Computed values

- GaIn$_{2}$P$_{2}$As (I-4m2): GFN1-xTB (tight binding) conventional cell volume (12 atoms) 302.2 Å³, volume per atom 25.18 Å³
- K2Sn2Se5S (P1): GGA-PBEsol cell volume (10 atoms) 304.4 Å³